According to DFT-r2SCAN, RhTi (P4/mmm) has an E_hull of 24 meV per atom, a cohesive energy per atom of 5.85 eV/atom, a N(EF) of 1.12 per eV per atom, a band-structure Sommerfeld coefficient γ_band of 5.28 mJ/(mol K²) and a crystallographic density Dx of 8.50 g/cc. In the lab, RhTi (phase not stated) shows a Sommerfeld coefficient of 4.92 mJ/(mol K²) (low-temperature specific heat) and a density of 8.31 g/cm³.